First-principles data

Within r²SCAN, Rb2KInF6 (space group Fm-3m) is found to have an energy above hull of 15 meV/atom, a cohesive energy of 3.98 eV/atom and a density of 3.84 g/cm³.

Within r²SCAN, monoclinic LiAgF₂ (space group C2/m) is found to have an energy above hull of 22 meV/atom, a cohesive energy of 3.69 eV/atom and a density of 5.61 g/cm³.

rhombohedral Mg₂Co₃CrS₈ (space group R-3m) was studied in r²SCAN, where its energy above hull equals 74 meV/atom, its cohesive energy equals 4.07 eV/atom and its density equals 3.69 g/cm³.

Within r2SCAN+rVV10, monoclinic PdGa₂Br₆Cl₂ (space group C2/m) is found to have an energy above hull of 0.0 meV/atom, a cohesive energy of 2.88 eV/atom and a density of 4.05 g/cm³.

monoclinic K₂USnTe₄ (space group P2/m) was studied in r2SCAN+rVV10, where its energy above hull equals 1 meV/atom, its cohesive energy equals 3.66 eV/atom, its density equals 5.42 g/cm³ and its formation energy with spin-orbit coupling equals -0.988 eV/atom.

Within r²SCAN, Ca10(PO4)6Te (space group P-3) is found to have an energy above hull of 0.0 meV/atom, a cohesive energy of 5.81 eV/atom, a density of 3.35 g/cm³ and a formation energy with spin-orbit coupling of -3.089 eV/atom.

Within r2SCAN+rVV10, orthorhombic Na₃LiBr₄ (space group Cmmm) is found to have an energy above hull of 11 meV/atom, a cohesive energy of 3.14 eV/atom and a density of 3.38 g/cm³.

When CeIn3S6 (orthorhombic, Pbam) is measured, the density is 4.38 g/cm³ (directly measured density). monoclinic CeIn₃S₆ (space group P2₁/m) was studied in r²SCAN, where its energy above hull equals 28 meV/atom, its cohesive energy equals 4.05 eV/atom and its density equals 5.01 g/cm³.